Simulation summary

We ran r2SCAN on HfAu4Zn3 (P4/mmm) and found that its reflectivity for light of wavelength 450 nm is 54 %, its reflectivity for light of wavelength 550 nm is 58 %, its reflectivity for light of wavelength 633 nm is 61 % and its reflectivity for light of wavelength 650 nm is 62 %.
When CaAg2Au10 (Fmmm) is calculated with r2SCAN, the reflectivity for light of wavelength 450 nm is 47 %, the reflectivity for light of wavelength 550 nm is 65 %, the reflectivity for light of wavelength 633 nm is 77 % and the reflectivity for light of wavelength 650 nm is 78 %.
We ran r2SCAN on Ba3Zn4Sn4 (Immm) and found that its reflectivity for light of wavelength 450 nm is 50 %, its reflectivity for light of wavelength 550 nm is 55 %, its reflectivity for light of wavelength 633 nm is 52 % and its reflectivity for light of wavelength 650 nm is 52 %.
We ran r2SCAN on La2PtGa10 (I4/mmm, tetragonal) and found that its reflectivity for light of wavelength 450 nm is 60 %, its reflectivity for light of wavelength 550 nm is 60 %, its reflectivity for light of wavelength 633 nm is 62 % and its reflectivity for light of wavelength 650 nm is 63 %.
When Rb3Ag2PdCl9 (P-3m1, trigonal) is calculated with r²SCAN+rVV10, the reflectivity for light of wavelength 450 nm is 12 %, the reflectivity for light of wavelength 550 nm is 29 %, the reflectivity for light of wavelength 633 nm is 39 % and the reflectivity for light of wavelength 650 nm is 40 %.
When V3Ru5 (Cmmm) is calculated with r2SCAN, the reflectivity for light of wavelength 450 nm is 69 %, the reflectivity for light of wavelength 550 nm is 68 %, the reflectivity for light of wavelength 633 nm is 67 % and the reflectivity for light of wavelength 650 nm is 67 %.
When LaYInGa (F-43m) is calculated with r2SCAN, the reflectivity for light of wavelength 450 nm is 62 %, the reflectivity for light of wavelength 550 nm is 63 %, the reflectivity for light of wavelength 633 nm is 63 % and the reflectivity for light of wavelength 650 nm is 63 %.
When moncheite (platinum ditelluride) is calculated with r²SCAN+rVV10, the reflectivity for light of wavelength 450 nm is 64 %, the reflectivity for light of wavelength 550 nm is 65 %, the reflectivity for light of wavelength 633 nm is 61 % and the reflectivity for light of wavelength 650 nm is 61 %.
When Sr2Ni4ZnGe3 (P-4m2, tetragonal) is calculated with r2SCAN, the reflectivity for light of wavelength 450 nm is 47 %, the reflectivity for light of wavelength 550 nm is 59 %, the reflectivity for light of wavelength 633 nm is 60 % and the reflectivity for light of wavelength 650 nm is 61 %.
We ran r2SCAN on SrCaGa2Sn2 (P6_3/mmc, hexagonal) and found that its reflectivity for light of wavelength 450 nm is 56 %, its reflectivity for light of wavelength 550 nm is 57 %, its reflectivity for light of wavelength 633 nm is 58 % and its reflectivity for light of wavelength 650 nm is 58 %.
When La4BiPTe2 (P2/m, monoclinic) is calculated with r²SCAN+rVV10, the reflectivity for light of wavelength 450 nm is 32 %, the reflectivity for light of wavelength 550 nm is 29 %, the reflectivity for light of wavelength 633 nm is 27 % and the reflectivity for light of wavelength 650 nm is 26 %.
When TbRhGe (Pnma, orthorhombic) is calculated with r2SCAN, the reflectivity for light of wavelength 450 nm is 43 %, the reflectivity for light of wavelength 550 nm is 46 %, the reflectivity for light of wavelength 633 nm is 44 % and the reflectivity for light of wavelength 650 nm is 43 %.